EuO6RhTe in P-31c by r²SCAN → europium 5d density of states at the Fermi energy per eV per europium atom 0.015, europium 4f density of states at the Fermi energy per eV per europium atom 1.63, rhodium 4d density of states at the Fermi energy per eV per rhodium atom 0.81, tellurium 5s density of states at the Fermi energy per eV per tellurium atom 0.004, tellurium 5p density of states at the Fermi energy per eV per tellurium atom 0.011, oxygen 2p density of states at the Fermi energy per eV per oxygen atom 0.10